Simulation summary

Compound  Space group  Method  Result
Zr₂CoRh  Pmn2₁  DFT-r2SCAN  nearest-neighbour Zr–Co distance 2.56 Å; nearest-neighbour Zr–Rh distance 2.61 Å
Na₃FePd₂O₆  P-1  r2SCAN+U  nearest-neighbour Fe–O distance 2.01 Å; nearest-neighbour Pd–O distance 2.03 Å; nearest-neighbour Na–O distance 2.35 Å
KTl₂UBr₈  P2/m  r2SCAN+rVV10  nearest-neighbour U–Br distance 2.68 Å; nearest-neighbour Tl–Br distance 3.02 Å; nearest-neighbour K–Br distance 3.17 Å
Pd₅Ag₂Sn  I4/mmm  DFT-r2SCAN  distance between nearest palladium atoms 2.77 Å; nearest-neighbour Pd–Sn distance 2.77 Å; nearest-neighbour Pd–Ag distance 2.81 Å